{"formula": "Sc₄FeSe", "sg": "Pnma, #62", "xc": "r2SCAN", "energy above hull [meV/atom]": 74, "cohesive energy [eV/atom]": 4.46, "states at Fermi level [per eV per atom]": 0.64, "unenhanced Sommerfeld coefficient [mJ/(mol K²)]": 9.00, "density [g/cm³]": 4.27}
{"formula": "CuPt₃O₈", "sg": "R3̄m, #166", "xc": "r2SCAN+rVV10", "energy above hull [meV/atom]": 113, "cohesive energy [eV/atom]": 4.31, "states at Fermi level [per eV per atom]": 0.04, "unenhanced Sommerfeld coefficient [mJ/(mol K²)]": 1.1, "density [g/cm³]": 9.33, "formation energy with spin-orbit coupling [eV/atom]": -0.557}
{"formula": "Zr2RuPt5", "sg": "Pbam", "xc": "r2SCAN", "energy above hull [meV/atom]": 6, "cohesive energy [eV/atom]": 6.75, "states at Fermi level [per eV per atom]": 0.58, "unenhanced Sommerfeld coefficient [mJ/(mol K²)]": 10.96, "density [g/cm³]": 16.31, "formation energy with spin-orbit coupling [eV/atom]": -0.965}
{"formula": "PrRhIn5", "sg": "P4/mmm", "xc": "r2SCAN", "energy above hull [meV/atom]": 0.0, "states at Fermi level [per eV per atom]": 0.26, "unenhanced Sommerfeld coefficient [mJ/(mol K²)]": 4.34, "density [g/cm³]": 8.19}
{"formula": "TiSnSe₂", "sg": "R3̄m, #166", "xc": "r2SCAN", "energy above hull [meV/atom]": 71, "cohesive energy [eV/atom]": 4.15, "states at Fermi level [per eV per atom]": 0.47, "unenhanced Sommerfeld coefficient [mJ/(mol K²)]": 4.44, "density [g/cm³]": 5.57, "formation energy with spin-orbit coupling [eV/atom]": -0.899}
{"formula": "TaRuB", "sg": "Pmma, #51", "xc": "r2SCAN", "energy above hull [meV/atom]": 15, "cohesive energy [eV/atom]": 7.48, "states at Fermi level [per eV per atom]": 0.53, "unenhanced Sommerfeld coefficient [mJ/(mol K²)]": 3.72, "density [g/cm³]": 13.41, "formation energy with spin-orbit coupling [eV/atom]": -0.672}
{"formula": "Sc₅IrPd₂", "sg": "I4/mcm, #140", "xc": "r2SCAN", "energy above hull [meV/atom]": 63, "cohesive energy [eV/atom]": 5.18, "states at Fermi level [per eV per atom]": 0.87, "unenhanced Sommerfeld coefficient [mJ/(mol K²)]": 16.48, "density [g/cm³]": 6.60, "formation energy with spin-orbit coupling [eV/atom]": -0.745}
{"formula": "Ir₂TiAl", "sg": "P4/mmm, #123", "xc": "r2SCAN", "energy above hull [meV/atom]": 56, "cohesive energy [eV/atom]": 6.65, "states at Fermi level [per eV per atom]": 0.43, "unenhanced Sommerfeld coefficient [mJ/(mol K²)]": 4.04, "density [g/cm³]": 13.45, "formation energy with spin-orbit coupling [eV/atom]": -1.002}